{"formula": "Cs5GeP3", "sg": "Pnma, #62", "xc": "r²SCAN+rVV10", "CBM effective mass [m_0]": 1.70}
{"formula": "RaSbO2At", "sg": "Cmcm, #63", "xc": "r²SCAN+rVV10", "CBM effective mass [m_0]": 0.74}
{"formula": "CTe2", "sg": "Pbcn", "xc": "rVV10", "remark": "doubtful", "CBM effective mass [m_0]": 0.59}
{"formula": "BiMnO(PO4)", "sg": "P-1", "xc": "r²SCAN+U", "CBM effective mass [m_0]": 1.50}